{"formula": "YSc3C2Te2", "sg": "P3m1", "xc": "r²SCAN", "D(EF) [per eV per atom]": 0.18}
{"formula": "Hf2SnC", "sg": "#160", "xc": "r²SCAN", "D(EF) [per eV per atom]": 0.32}
{"formula": "ZnMnCrS4", "sg": "Imma", "xc": "r²SCAN", "D(EF) [per eV per atom]": 0.27}
{"formula": "Fe6GaAl5", "sg": "Cmmm", "xc": "r²SCAN", "D(EF) [per eV per atom]": 0.22}
{"formula": "Ti3VRh12", "sg": "#123", "xc": "r²SCAN", "D(EF) [per eV per atom]": 0.68}
{"formula": "Zr6GaC4", "sg": "#63", "xc": "r²SCAN", "D(EF) [per eV per atom]": 0.31}
{"formula": "YbAu4", "sg": "#87", "xc": "r²SCAN", "D(EF) [per eV per atom]": 0.95}
{"formula": "CeAl", "sg": "#63", "xc": "r²SCAN", "D(EF) [per eV per atom]": 0.86}